Formula; Space group; System; Method; Remark; Result
BeS2Se2Zn3; No. 38; -; GGA-PBEsol; -; "lowest optical phonon at the zone centre (negative if imaginary) 59.97 cm⁻¹; mean electronic relative permittivity 6.454; long-wavelength refractive index (mean over directions) 2.541"
MgN2V; No. 166; -; GGA-PBEsol; -; lowest optical phonon at the zone centre (negative if imaginary) 134.0 cm⁻¹
CaInSY2; No. 123; -; WC; -; lowest optical phonon at the zone centre (negative if imaginary) 52.74 cm⁻¹
Ag2Bi2NaRb3; No. 6; -; r²SCAN; -; lowest optical phonon at the zone centre (negative if imaginary) 39.91 cm⁻¹
C5Si3Ti2; No. 119; -; GGA-PBEsol; -; lowest optical phonon at the zone centre (negative if imaginary) 121.7 cm⁻¹
CuHfNiRh; No. 47; +0.8% isotropic strain within the (001) plane; PET-OMat-S (machine-learned potential); -; lowest optical phonon at the zone centre (negative if imaginary) 129.0 cm⁻¹
GaSbSi; No. 164; in the GaGeSb lattice; LDA; -; lowest optical phonon at the zone centre (negative if imaginary) 43.44 cm⁻¹
Ba2F2OSe2V2; No. 139; under uniaxial strain of +1.5% in the [100] direction; GGA-PBEsol; "not the ground state; doubtful"; lowest optical phonon at the zone centre (negative if imaginary) -102.8 cm⁻¹
Ba4PSb3Zn2; No. 8; -; GGA-PBEsol; -; lowest optical phonon at the zone centre (negative if imaginary) 42.49 cm⁻¹
PSbSiZn; No. 9; +1.5% biaxial strain parallel to (001), zero out-of-plane strain; r²SCAN; -; lowest optical phonon at the zone centre (negative if imaginary) 78.34 cm⁻¹
CN4Si2; No. 41; +0.5% isotropic strain within the (001) plane; GGA-PBEsol; -; "lowest optical phonon at the zone centre (negative if imaginary) 105.1 cm⁻¹; mean electronic relative permittivity 3.573; long-wavelength refractive index (mean over directions) 1.890"
InSn; No. 123; -; GGA-PBEsol; -; lowest optical phonon at the zone centre (negative if imaginary) 26.21 cm⁻¹
lead monotelluride; No. 194; under uniaxial strain of +0.8% in the [11-20] direction; SevenNet-l3i5 (machine-learned potential); -; lowest optical phonon at the zone centre (negative if imaginary) 20.96 cm⁻¹
BeMg3Te4; No. 8; under uniaxial strain of -0.5% in the [010] direction; r²SCAN; -; "lowest optical phonon at the zone centre (negative if imaginary) 42.95 cm⁻¹; mean electronic relative permittivity 5.441; long-wavelength refractive index (mean over directions) 2.333"
Cu2In2S3Te; No. 5; +3.6% [100]/[010] shear strain; r²SCAN; -; lowest optical phonon at the zone centre (negative if imaginary) 64.92 cm⁻¹
Br4NbOTl; No. 5; under 3 GPa; r2SCAN+rVV10; -; lowest optical phonon at the zone centre (negative if imaginary) 36.71 cm⁻¹
Cs2TeO4; I-42m; on the lattice of Rb2TeO4; r²SCAN; -; "lowest optical phonon at the zone centre (negative if imaginary) -64.75 cm⁻¹; mean electronic relative permittivity 2.235; long-wavelength refractive index (mean over directions) 1.495; birefringence (extraordinary less ordinary index) -0.014"
CrIrNiPt; No. 47; -; PET-OMat-S (machine-learned potential); -; lowest optical phonon at the zone centre (negative if imaginary) 100.5 cm⁻¹
Pt7Ni; Fm-3m; -; EAM (force field); -; lowest optical phonon at the zone centre (negative if imaginary) 68.76 cm⁻¹
IInO6Ra; No. 149; -; GGA-PBEsol; -; "lowest optical phonon at the zone centre (negative if imaginary) 78.03 cm⁻¹; mean electronic relative permittivity 3.505; long-wavelength refractive index (mean over directions) 1.872"
N3ScW; No. 26; -; GGA-PBEsol; -; "lowest optical phonon at the zone centre (negative if imaginary) 86.64 cm⁻¹; onset of strong absorption (10 per μm) 2.284 eV; reflectance at 589 nm 37.91 %; refractive index at 589 nm 4.191; extinction coefficient at 589 nm 0.236; refractive index at 193 nm 1.887"
FH2Tl3; No. 139; -; GGA-PBEsol; -; lowest optical phonon at the zone centre (negative if imaginary) -442.8 cm⁻¹
CdO2S2Zn3; No. 5; +2% isotropic strain within the (001) plane; r²SCAN; -; "lowest optical phonon at the zone centre (negative if imaginary) 80.39 cm⁻¹; mean electronic relative permittivity 5.418; long-wavelength refractive index (mean over directions) 2.328"
BaCa3Pd; No. 221; -; AM05; -; lowest optical phonon at the zone centre (negative if imaginary) 38.83 cm⁻¹
BCo2NiY; No. 123; -; r²SCAN; -; lowest optical phonon at the zone centre (negative if imaginary) 75.41 cm⁻¹
HfZr2; No. 191; -1% isotropic strain within the (0001) plane; r²SCAN; -; lowest optical phonon at the zone centre (negative if imaginary) 102.2 cm⁻¹
Cd2SeTe2Zn; No. 156; -; Stillinger-Weber (force field); -; lowest optical phonon at the zone centre (negative if imaginary) 48.63 cm⁻¹
zirconium monotelluride; No. 129; -1.2% isotropic strain within the (001) plane; rVV10; -; lowest optical phonon at the zone centre (negative if imaginary) 70.10 cm⁻¹
AlGa2PSb2; No. 156; -1% isotropic strain within the (10-10) plane; r²SCAN; -; lowest optical phonon at the zone centre (negative if imaginary) 45.93 cm⁻¹
GeMn2; No. 194; -; MACE-MPA-0 (machine-learned potential); -; lowest optical phonon at the zone centre (negative if imaginary) -52.05 cm⁻¹
Hf2Ti2O; P4/mmm; on the lattice of Hf2Zr2O; HSE; -; lowest optical phonon at the zone centre (negative if imaginary) 30.61 cm⁻¹
NSbTi2; No. 160; -; GGA-PBEsol; -; "lowest optical phonon at the zone centre (negative if imaginary) 131.5 cm⁻¹; resistivity from phonons at 300 K (in the basal plane) 16.65 μΩ cm; resistivity from phonons at 300 K (along c) 24.67 μΩ cm; electron-phonon coupling constant λ 0.423; electrons' mean free path at 300 K 6.233 nm"